Calculated properties

We ran HSE06 on orthorhombic La1 Mg2 N4 V1 (Pmn2<sub>1</sub>) and found that its ion-clamped dielectric constant is 5.57, its optical index n is 2.36, its refractive index anisotropy (Δn) is 0.166, its below-gap reflectance is 0.164 and its electronic polarizability volume is 16.2 Å³ per formula unit.
We ran HSE06 on tetragonal Cu1 In1 Mn2 Se4 (I-42m) and found that its ion-clamped dielectric constant is 6.50, its optical index n is 2.55, its refractive index anisotropy (Δn) is 0.020, its below-gap reflectance is 0.191 and its electronic polarizability volume is 30.0 Å³ per formula unit.
We ran r2SCAN on monoclinic K1 Na1 O3 Ti1 (C2/c) and found that its ion-clamped dielectric constant is 3.12, its ε<sub>ion</sub> is 7.34, its optical index n is 1.77, its refractive index anisotropy (Δn) is 0.235, its below-gap reflectance is 0.077 and its electronic polarizability volume is 8.45 Å³ per formula unit.
When triclinic H1 K1 N3 (P1) is calculated with HSE06, the ion-clamped dielectric constant is 2.11, the min ω<sub>opt</sub>(Γ) is 20 1/cm and the ω<sub>max</sub>(Γ) with LO–TO splitting is 3571 1/cm.
When LiCa4B3N6 (Im-3m) is calculated with r2SCAN, the ion-clamped dielectric constant is 4.09, the ε<sub>ion</sub> is 9.43, the optical index n is 2.02, the refractive index anisotropy (Δn) is 0.000, the below-gap reflectance is 0.114 and the electronic polarizability volume is 21.5 Å³ per formula unit.
When monoclinic CH<sub>3</sub>NH<sub>3</sub>AsO<sub>2</sub>·H<sub>2</sub>O (P2<sub>1</sub>) is calculated with r2SCAN and r2SCAN+rVV10, the ion-clamped dielectric constant is 2.58, the ε<sub>ion</sub> is 2.69, the optical index n is 1.61, the refractive index anisotropy (Δn) is 0.107, the below-gap reflectance is 0.054 and the electronic polarizability volume is 10.6 Å³ per formula unit.
We ran HSE06 on orthorhombic N4 Sr3 W1 (Pmn2<sub>1</sub>) and found that its ion-clamped dielectric constant is 4.38, its optical index n is 2.09, its refractive index anisotropy (Δn) is 0.031, its below-gap reflectance is 0.125 and its electronic polarizability volume is 19.6 Å³ per formula unit.
When orthorhombic O4 Rb2 Se1 (Pnma) is calculated with r2SCAN, the ion-clamped dielectric constant is 2.44, the ε<sub>ion</sub> is 4.25, the optical index n is 1.56, the refractive index anisotropy (Δn) is 0.010, the below-gap reflectance is 0.048 and the electronic polarizability volume is 10.3 Å³ per formula unit. When it is measured, the refractive index is 1.5515 (orthorhombic, single crystal, at 589 nm, least principal value).